Computed values

Calculations on ErCrTeO6 in P-31c with r2SCAN+U (remark: 4f levels left out; 4f moments left out) yield a band gap pressure coefficient of 21.2 meV/GPa, a calculated hydrostatic deformation potential of the gap (dE_g/dlnV) of -3.49 eV, a d ln M/d ln V of 0.12 and a bulk modulus B of 165 GPa.

With PBE0, we obtain for the La$_\text{Zr}$–N$_\text{O}$ center in ZrSiO$_4$ in I4$_1$/amd a (+/0) CTL above the VBM of 1.88 eV, a (0/-) CTL above the VBM of 2.45 eV and a (-/2-) CTL above the VBM of 3.31 eV.

With r2SCAN meta-GGA, we obtain for ordered Mg$_{0.25}$Hg$_{0.25}$Zn$_{0.25}$Cd$_{0.25}$Te in Cm ((010)-plane biaxial strain: -1%) a lowest ω$_{opt}$(Γ) (< 0 if imaginary) of 23.37 cm-1.

Calculations on a (101)-oriented LuNaP$_2$S$_6$ surface in P$\bar{1}$ (S termination above S and S) with r2SCAN meta-GGA yield a mean in-plane tensile surface stress of 0.3 N/m.

With r2SCAN meta-GGA, we obtain for AgCu$_4$Pd in F$\bar{4}$3m a B$_0$ of 148 GPa.

With r2SCAN+rVV10, we obtain for YAs$_3$Te$_6$ in P2$_1$/m a magnetic moment of 0.00 μB/atom.

With r2SCAN+rVV10 with HSE06 band edges, we obtain for the magnesium silicon arsenide (001)/silicon(100) heterojunction, fit 3 (remark: this method missed its lab check) a ΔE$_v$ (MgSiAs$_2$ relative to Si) of -0.50 eV and a ΔE$_c$ (MgSiAs$_2$ relative to Si) of 0.14 eV.

Calculations on In$_2$IrBa in Cmcm with r2SCAN meta-GGA (remark: without LO-TO splitting) yield a highest Γ-point phonon frequency of 152 cm-1.

With r2SCAN+D3(BJ), we obtain for C$_2$H$_8$ClN$_5$O in P$\bar{1}$ (-1.5% uniaxial deformation along [001]) a unit-cell edge length a of 6.122 Å, a b-axis length of 6.167 Å, a cell length c of 8.610 Å, a D$_{calc}$ of 1.609 g/cm3, an average nearest-neighbor distance ⟨d$_{NN}$⟩ of 1.139 Å and a d$_{min}$(N–first shell) of 1.018 Å.

With r2SCAN meta-GGA, we obtain for TlFeTiS3 in P-1 a titanium 3d band centre (filled states only, valence band top at zero) of -2.84 eV, an electron occupation of the 3p subshell per sulfur atom of 4.7 and a sulfur 3p band centre (filled states only, valence band top at zero) of -3.64 eV.

With HSE06 + spin-orbit coupling, we obtain for ordered AlSb$_{0.25}$As$_{0.75}$ in P$\bar{4}$3m a σ/τ at zero doping and T = 600 K of 2.8e-05 ×10¹⁸ per Ω m s and a σ/τ at zero doping and T = 900 K of 0.0026 ×10¹⁸ per Ω m s.

Calculations on ZnPd$_3$Hf$_2$ in P4mm with r2SCAN meta-GGA yield a density of states at the Fermi level of 0.38 per eV per atom.

With r2SCAN meta-GGA, we obtain for V$_2$Si in Pnma an ε′(633 nm) of 4.2 and an ε$_2$ at 633 nm of 27.

Calculations on P42/mnm IrO2(100) on Pnma CaTiO3(001) with r2SCAN+rVV10 yield a shortest interatomic distance across the interface of 1.83 Å and a dipole potential step across the interface of 1.60 eV.

Calculations on C$_2$N$_2$ in Pbca with evGW@r2SCAN yield a calculated energy gap of 9.94 eV.

With Boltzmann equation in r2SCAN, we obtain for orthorhombic H2STh in Pmmn a fraction of the phonon thermal conductivity carried by interband tunneling at 300 K (r2SCAN BTE) of 0.51 %, a r2SCAN Boltzmann-transport lattice thermal conductivity anisotropy (highest/lowest direction) at 300 K of 2.28, a smallest eigenvalue of the κ$_L$ tensor at 300 K (r2SCAN-BTE) of 8.60 W m-1 K-1, an average phonon linewidth-to-frequency ratio at 300 K from the Boltzmann transport equation with r2SCAN of 1.26 % and a directionally averaged lattice contribution to the thermal conductivity at 300 K (DFT, r2SCAN) of 14.2 W m-1 K-1.

Calculations on AlLiCs$_2$Cl$_6$ in Fm$\bar{3}$m (biaxially strained by +2.25% in the (111) plane, cell otherwise fixed) with vdW-DF-cx yield a lowest ω$_{opt}$(Γ) (< 0 if imaginary) of 58.58 cm-1.

When unstrained In2Te3 (α, F-43m) is measured, the band gap is 1.1 eV (298 K). Calculations on Bi2Te3-type In$_2$Te$_3$ (+1.5% uniaxial deformation along [11$\bar{2}$0]) with r2SCAN+D3(BJ)-ATM+SOC yield a calculated energy gap of 0.00 eV.

Calculations on InRuBa$_2$O$_6$ in Fm$\bar{3}$m ((111)-plane biaxial strain: +0.5%) with AM05 (remark: not the ground state) yield a largest single-site spin moment (m$_{max}$) of 1.823 μB.

Calculations on K$_\text{Ba}$ in MgSrBaSi$_2$O$_7$ in P2$_1$ (in the growth regime where the defect forms most readily) with r2SCAN with HSE06 band edges (remark: further charges may be stable) yield a midgap formation energy of -0.23 eV.

With DFT (PBEsol), we obtain for XA-type CoFe$_2$Si ((001)-plane biaxial strain: +0.75%) (remark: without LO-TO splitting) a highest Γ-point phonon frequency of 339 cm-1.

With r2SCAN meta-GGA, we obtain for Al$_2$Ga$_3$Zn in P$\bar{1}$ a plasma energy of 10.09 eV, an rms electron group velocity at E$_F$ of 14.0 ×10⁵ m/s, a resistivity–mean free path product (ρλ) of 7.11 ×10⁻¹⁶ Ω m², a smallest intraband plasma frequency of 9.46 eV, a maximum plasma frequency of 10.80 eV and a figure of merit ρλ along the optimal transport axis of 6.33 ×10⁻¹⁶ Ω m².

Calculations on Th$_2$H$_2$TeS$_2$ in R$\bar{3}$m with r2SCAN+rVV10 shifted to the HSE06 gap yield a n(0) of 2.73, an ε$_∞$ of 7.48, a real refractive index (589 nm) of 2.95, a long-wavelength birefringence of 0.050, a birefringence value (Δn) at λ = 589 nm of 0.036 and an Abbe's number of 10.

Calculations on Mo$_2$WTe$_2$Se$_4$ in P3m1 with HSE06 hybrid DFT yield an ε$_∞$ of 12.6, a refractive index of 3.56, a double refraction of 1.563, an optical reflectivity at photon energies below E$_g$ of 0.315 and an α$_{el}$ of 39.1 Å³ per formula unit.